Computed values

Calculations on BaLaCuSi₃ in Fmmm with DFT-r2SCAN (remark: metallic, and in good metals electrons carry most of the heat) yield a bulk over shear modulus of 1.38, a longitudinal sound speed of 5.38 km/s, a transverse sound speed of 3.26 km/s, a mean sound speed of 3.60 km/s, a Debye temperature of 376 K and a minimum lattice thermal conductivity of 0.81 W/(m K).

With DFT-r2SCAN, we obtain for Zr7As2P2 in Imm2 (remark: metallic, and in good metals electrons carry most of the heat) a bulk over shear modulus of 2.08, a longitudinal sound speed of 5.86 km/s, a transverse sound speed of 3.17 km/s, a mean sound speed of 3.54 km/s, a Debye temperature of 391 K and a minimum lattice thermal conductivity of 0.94 W/(m K).

Calculations on LaRhGa₃ in Cmcm with DFT-r2SCAN (remark: metallic, and in good metals electrons carry most of the heat) yield a bulk over shear modulus of 1.92, a longitudinal sound speed of 4.69 km/s, a transverse sound speed of 2.60 km/s, a mean sound speed of 2.90 km/s, a Debye temperature of 321 K and a minimum lattice thermal conductivity of 0.76 W/(m K).

With DFT-r2SCAN, we obtain for LuBiO₃ in Pnma a bulk over shear modulus of 2.08, a longitudinal sound speed of 4.74 km/s, a transverse sound speed of 2.57 km/s, a mean sound speed of 2.87 km/s, a Debye temperature of 351 K and a minimum lattice thermal conductivity of 0.93 W/(m K).

With r²SCAN+rVV10, we obtain for Rb4Au2SbP in Amm2 a bulk over shear modulus of 2.74, a longitudinal sound speed of 2.39 km/s, a transverse sound speed of 1.19 km/s, a mean sound speed of 1.33 km/s, a Debye temperature of 123 K and a minimum lattice thermal conductivity of 0.25 W/(m K).

Calculations on La4B4Cl5 in C2/m with DFT-r2SCAN (remark: metallic, and in good metals electrons carry most of the heat) yield a bulk over shear modulus of 1.72, a longitudinal sound speed of 3.70 km/s, a transverse sound speed of 2.11 km/s, a mean sound speed of 2.35 km/s, a Debye temperature of 249 K and a minimum lattice thermal conductivity of 0.56 W/(m K).

Calculations on InCl in Cmcm with r²SCAN+rVV10 yield a bulk over shear modulus of 2.34, a longitudinal sound speed of 2.70 km/s, a transverse sound speed of 1.41 km/s, a mean sound speed of 1.58 km/s, a Debye temperature of 155 K and a minimum lattice thermal conductivity of 0.33 W/(m K).

With r²SCAN+rVV10, we obtain for C6H4BrNO in P21/c a bulk over shear modulus of 2.35, a longitudinal sound speed of 3.11 km/s, a transverse sound speed of 1.62 km/s, a mean sound speed of 1.81 km/s, a Debye temperature of 239 K and a minimum lattice thermal conductivity of 0.69 W/(m K).

With DFT-r2SCAN, we obtain for HgTl in Pm3̄m (remark: metallic, and in good metals electrons carry most of the heat) a bulk over shear modulus of 26.5, a longitudinal sound speed of 1.65 km/s, a transverse sound speed of 0.31 km/s, a mean sound speed of 0.36 km/s, a Debye temperature of 35 K and a minimum lattice thermal conductivity of 0.14 W/(m K).

With DFT-r2SCAN, we obtain for Gd₂Ti₂O₇ in Fd3̄m a bulk over shear modulus of 1.88, a longitudinal sound speed of 7.23 km/s, a transverse sound speed of 4.03 km/s, a mean sound speed of 4.49 km/s, a Debye temperature of 584 K and a minimum lattice thermal conductivity of 1.6 W/(m K).

Calculations on NiMn(SeO4)2 in P-3m1 with r²SCAN+U yield a bulk over shear modulus of 3.07, a longitudinal sound speed of 5.63 km/s, a transverse sound speed of 2.69 km/s, a mean sound speed of 3.02 km/s, a Debye temperature of 384 K and a minimum lattice thermal conductivity of 1.1 W/(m K).

Calculations on CrSnAsO₆ in P4₂nm with r²SCAN+U yield a bulk over shear modulus of 1.89, a longitudinal sound speed of 7.96 km/s, a transverse sound speed of 4.44 km/s, a mean sound speed of 4.94 km/s, a Debye temperature of 675 K and a minimum lattice thermal conductivity of 2.0 W/(m K).

Calculations on Ca₂MnN₂ in C2/m with DFT-r2SCAN yield a bulk over shear modulus of 1.71, a longitudinal sound speed of 6.60 km/s, a transverse sound speed of 3.78 km/s, a mean sound speed of 4.20 km/s, a Debye temperature of 501 K and a minimum lattice thermal conductivity of 1.3 W/(m K).

Calculations on C₉H₁₅N₃O in P1̄ with r²SCAN+rVV10 yield a bulk over shear modulus of 2.05, a longitudinal sound speed of 3.95 km/s, a transverse sound speed of 2.15 km/s, a mean sound speed of 2.40 km/s, a Debye temperature of 357 K and a minimum lattice thermal conductivity of 1.1 W/(m K).

With r²SCAN+rVV10, we obtain for La4Si4I3 in C2/m (remark: metallic, and in good metals electrons carry most of the heat) a bulk over shear modulus of 1.88, a longitudinal sound speed of 3.88 km/s, a transverse sound speed of 2.16 km/s, a mean sound speed of 2.41 km/s, a Debye temperature of 232 K and a minimum lattice thermal conductivity of 0.48 W/(m K).

With r²SCAN+rVV10, we obtain for La5GeS4 in I4/m (remark: metallic, and in good metals electrons carry most of the heat) a bulk over shear modulus of 1.81, a longitudinal sound speed of 4.95 km/s, a transverse sound speed of 2.79 km/s, a mean sound speed of 3.11 km/s, a Debye temperature of 311 K and a minimum lattice thermal conductivity of 0.66 W/(m K).